Simulation summary

SrRhAgGe in P4/nmm by r2SCAN → volume 23 Å³ per atom
InSn2Sb in Pmma by r2SCAN+rVV10 → volume 35 Å³ per atom
trigonal RbCu3Se2 in P-3m1, trigonal by HSE06 → volume 29 Å³ per atom
NpIr2Ge2 in I4/mmm by PBEsol → volume 17 Å³ per atom
trigonal La2Y3ScO9 in P3m1, trigonal by r2SCAN → volume 14 Å³ per atom
orthorhombic TaNb2Co2Mo in Cmmm, orthorhombic by r2SCAN → volume 15 Å³ per atom
monoclinic InIrS3 in C2/m, monoclinic, spin-paired calculation by r2SCAN+rVV10 → volume 20 Å³ per atom
KGeO6I in P312 by optB88-vdW → volume 15 Å³ per atom
monoclinic In2F3 in C2/m, monoclinic by r2SCAN+rVV10 → volume 17 Å³ per atom
monoclinic Ca2Pd6Ga in C2/m, monoclinic, [100] axis strained uniaxially by +2% by HISS → volume 18 Å³ per atom
A15 Mo3Sn in Pm-3n by PBEsol → volume 16 Å³ per atom
PrIrGe in Pnma by r2SCAN → volume 20 Å³ per atom